Simulation summary

orthorhombic Sr<sub>3</sub>Mn<sub>2</sub>CmO<sub>8</sub> (space group Amm2, No. 38) by r²SCAN+U → unit cell volume (28 atoms) 365.1 Å³
tetragonal BaFeRhP<sub>2</sub> (space group I-4m2, No. 119) by r²SCAN+rVV10 → unit cell volume (Z = 2) 186.6 Å³
HfSn2O6 (space group P42/mnm) by r2SCAN → unit cell volume (18 atoms) 221.0 Å³
orthorhombic Ga<sub>4</sub>AlP<sub>4</sub>Sb (space group Imm2, No. 44) by r2SCAN → unit cell volume (20 atoms) 436.8 Å³
CoAgCuPd (space group P3m1) by PBEsol → unit cell volume (Z = 3) 177.6 Å³
rhombohedral LiCo<sub>2</sub>IO<sub>6</sub> (space group R3, No. 146) by PBEsol → unit cell volume (hexagonal axes) 290.2 Å³, number of formula units Z 3, volume per atom 9.673 Å³
tetragonal Y<sub>2</sub>RhPd (space group I4/mmm, No. 139) by HSE06 → unit cell volume (Z = 2) 165.2 Å³
rhombohedral sodium metaniobate (space group R3m, No. 160) by PBEsol → unit cell volume (hexagonal axes, 15 atoms) 185.6 Å³, volume per atom 12.38 Å³